zinc-blende InAs [F-43m], Re on In's site; r2SCAN+rVV10 with HSE06 band edges; transition level ε(+2/+1) measured from the VBM: 0.12 eV; transition level ε(+2/+1) measured down from the CBM: 0.30 eV; transition level ε(+1/0) measured from the VBM: 0.38 eV; transition level ε(+1/0) measured down from the CBM: 0.04 eV
rutile GeO2, As atom occupying a Ge lattice site next to a N atom occupying an O lattice site (As_Ge–N_O); PBE0 (remark: As_Ge–N_O(+6) may not be converged; As_Ge–N_O(+4) has rearranged away from the named sites; As_Ge–N_O(+4) may not be converged; the host may rearrange around As_Ge–N_O(+6)); transition level ε(+6/+4) measured from the VBM: 0.47 eV
monoclinic SrGa2Ge2O8 [P2_1/c], Ga antisite on the Ge site (Ga_Ge), 4e Wyckoff site, (x, y, z) = (0.06, 0.08, 0.74); DFT-HSE06; transition level ε(+1/0) measured from the VBM: 0.89 eV; transition level ε(+1/0) measured down from the CBM: 4.26 eV; transition level ε(0/-1) measured from the VBM: 1.37 eV; transition level ε(0/-1) measured down from the CBM: 3.77 eV
orthorhombic BaY2O4 [Pnma], O self-interstitial (O_i); r2SCAN with HSE06 band edges (remark: further charges may be stable); transition level ε(0/-1) measured from the VBM: 2.62 eV; transition level ε(0/-1) measured down from the CBM: 2.22 eV; transition level ε(-1/-2) measured from the VBM: 2.72 eV; transition level ε(-1/-2) measured down from the CBM: 2.12 eV
tetragonal Cd4TeSe2S [I-42m], Cd-site vacancy (V_Cd); r2SCAN+rVV10 with HSE06 band edges; transition level ε(+2/0) measured from the VBM: 0.33 eV; transition level ε(+2/0) measured down from the CBM: 1.23 eV; transition level ε(-1/-2) measured from the VBM: 0.92 eV; transition level ε(-1/-2) measured down from the CBM: 0.64 eV
orthorhombic Cu8SiSe6, F atom occupying a Se lattice site (F_Se), at (0, 0.5, 0.61), Wyckoff 2a; r2SCAN with HSE06 band edges (remark: By its imaginary polar vibration the perfect crystal would distort at 0 K, and these numbers are for the undistorted form); transition level ε(+1/-1) measured from the VBM: 1.16 eV; transition level ε(+1/-1) measured down from the CBM: 0.14 eV
chalcopyrite MgSnAs2 [I-42d], As-site vacancy (V_As); r2SCAN+rVV10 with HSE06 band edges; transition level ε(+1/0) measured from the VBM: 0.50 eV; transition level ε(+1/0) measured down from the CBM: 0.80 eV; transition level ε(0/-1) measured from the VBM: 0.77 eV; transition level ε(0/-1) measured down from the CBM: 0.52 eV
amorphous TaO (atomic ratio Ta:O = 28.6:71.4), Sc atom occupying a Ta site (Sc_Ta), site-averaged; DFT-HSE06 (remark: this method failed its lab check; a learned potential made the glass); transition level ε(0/-1) measured from the VBM: 2.20 eV; transition level ε(0/-1) measured down from the CBM: 2.69 eV; transition level ε(-1/-2) measured from the VBM: 1.34 eV; transition level ε(-1/-2) measured down from the CBM: 3.54 eV; transition level ε(0/-2) measured from the VBM: 1.77 eV; transition level ε(0/-2) measured down from the CBM: 3.12 eV
zinc-blende BeS, Cu atom occupying a Be lattice site (Cu_Be); r2SCAN with HSE06 band edges (remark: further charges may be stable); transition level ε(0/-1) measured from the VBM: 2.07 eV; transition level ε(0/-1) measured down from the CBM: 2.02 eV
monoclinic Sr6SeS5 [C2/m], La atom occupying a Sr lattice site (La_Sr), crystallographic site 4i, (x, y, z) = (0.25, 0, 0.75); DFT-HSE06; transition level ε(+1/0) measured from the VBM: 3.30 eV; transition level ε(+1/0) measured down from the CBM: 0.05 eV
cerussite (PbCO3), O-site vacancy (V_O), on the 8d position, fractional coordinates 0.09, 0.04, 0.82; r2SCAN with HSE06 band edges (remark: further charges may be stable); transition level ε(+2/0) measured from the VBM: 2.55 eV; transition level ε(+2/0) measured down from the CBM: 2.08 eV
γ-Y2Si2O7 [P21/c], interstitial H; DD-RSH-CAM; transition level ε(+1/-1) measured from the VBM: 5.79 eV; transition level ε(+1/-1) measured down from the CBM: 2.95 eV
amorphous AlHfO (atomic ratio Al:Hf:O = 25:12.5:62.5), Rh atom occupying an Al site (Rh_Al), site-averaged; DFT-r2SCAN (remark: the same calculation in HSE06 failed its lab check; a learned potential made the glass); transition level ε(+1/0) measured from the VBM: 0.90 eV; transition level ε(0/-1) measured from the VBM: 2.25 eV; transition level ε(-1/-2) measured from the VBM: 3.35 eV
cubic LaPdBi [F-43m], Te atom occupying a Bi lattice site (Te_Bi); DD-RSH-CAM (remark: further charges may be stable); transition level ε(+1/0) measured from the VBM: 0.25 eV; transition level ε(+1/0) measured down from the CBM: 0.01 eV
27R-SiC, B atom occupying a C lattice site (B_C), at (0, 0, 0.03), Wyckoff 3a; DFT-HSE06; transition level ε(+1/0) measured from the VBM: 0.06 eV; transition level ε(+1/0) measured down from the CBM: 2.86 eV; transition level ε(0/-1) measured from the VBM: 0.88 eV; transition level ε(0/-1) measured down from the CBM: 2.04 eV [measured: SiC (4H, P63mc): defect level above the valence band = 0.65 eV (for B, acceptor, deep boron level), defect level above the valence band = 0.29 eV (single crystal, for B, acceptor, matched to 4.3 um infrared absorption peak)]
tetragonal ZnGa2S4 [P-42m], Co atom occupying a Zn lattice site (Co_Zn); DFT-HSE06; transition level ε(+1/0) measured from the VBM: 0.05 eV; transition level ε(+1/0) measured down from the CBM: 3.12 eV; transition level ε(0/-1) measured from the VBM: 2.92 eV; transition level ε(0/-1) measured down from the CBM: 0.25 eV